With SevenNet-0 (machine-learned potential), we obtain for vanadium disilicide (I4/mmm) a unit cell volume of 77.01 Å³, a number of formula units Z of 2 and a volume per atom of 12.84 Å³. Calculations on Ag2VCl5 (Imm2) with r²SCAN+U+rVV10 yield a unit cell volume of 380.2 Å³ and a number of formula units Z of 2. With r2SCAN meta-GGA, we obtain for AgCu₈Be₄AuSi₄B₂S₂₀ (I4̄) a unit cell volume of 1319 Å³ and a number of atoms in the cell of 80. Calculations on BaAg₂VTeS₂Se (P1) with DFT (PBEsol) yield a unit cell volume of 203.2 Å³ and a number of atoms in the cell of 8. Calculations on La2Sr2S3OCl2 (Pm) with MACE-MPA-0 (machine-learned potential) yield a unit cell volume of 374.1 Å³, a number of formula units Z of 1 and a volume per atom of 37.41 Å³. With optB86b-vdW, we obtain for La₂GeI₂ (R3̄m) a unit cell volume (hexagonal axes) of 554.2 Å³ and a number of formula units Z of 3. With HISS, we obtain for Ta2V2WMo (P4mm) a unit cell volume of 92.72 Å³ and a number of atoms in the cell of 6. With DFT-LDA, we obtain for BaCu2 (Fd-3m) a unit cell volume of 458.8 Å³ and a number of atoms in the cell of 24. Calculations on PtRhCo₈ (P4/m) with DFT (PBEsol) yield a unit cell volume of 113.0 Å³ and a number of formula units Z of 1. With DFT (PBE), we obtain for CoPdNi2Ge4 (Pm) a unit cell volume of 115.5 Å³ and a number of formula units Z of 1. Calculations on Te₂O₃F₂ (P1̄) with r²SCAN+rVV10 yield a unit cell volume (14 atoms) of 198.4 Å³ and a volume per atom of 14.17 Å³. With PET-MAD-S 1.6 (machine-learned potential), we obtain for AuPd₃ (I4/mmm) a unit cell volume of 125.1 Å³ and a number of atoms in the cell of 8.